Simulation summary

formula	space group	method	result
Rb2LiInF6	Fm-3m	r²SCAN	unit cell volume (40 atoms) 589.2 Å³
HfCuAg2	P4/nmm, no. 129	r²SCAN	unit cell volume (Z = 8) 545.0 Å³; volume per atom 17.03 Å³
silica	Ia-3, no. 206	r²SCAN	unit cell volume 603.8 Å³; number of atoms in the cell 48; volume per atom 12.58 Å³
Rb2NaNbSe4	I-42m, no. 121	SevenNet-0 (machine-learned potential)	unit cell volume (16 atoms) 537.3 Å³
antifluorite beryllium carbide	-	PET-OMAD-S (machine-learned potential)	unit cell volume 80.33 Å³; number of formula units Z 4; volume per atom 6.694 Å³
LaY4Al5	P4/mmm, no. 123	GGA-PBEsol	unit cell volume (Z = 1) 233.7 Å³
InGa2BSb4	R3m, no. 160	r²SCAN	unit cell volume (hexagonal axes, Z = 3) 663.7 Å³
B7NP6	I-4m2	GGA-PBEsol	unit cell volume 299.4 Å³; number of formula units Z 2; volume per atom 10.69 Å³
Nb4O5	P42/nmc, no. 137	PET-OMat-S (machine-learned potential)	unit cell volume (Z = 2) 221.0 Å³
Y2Ni5Si2	P4/mmm, no. 123	r²SCAN	unit cell volume (Z = 1) 130.8 Å³; volume per atom 14.53 Å³
beryllium hydride	P3121, no. 152	GGA-PBE	unit cell volume (Z = 3) 70.41 Å³
L12 Ni3Mn	-	GGA-PBEsol	unit cell volume (Z = 1) 43.04 Å³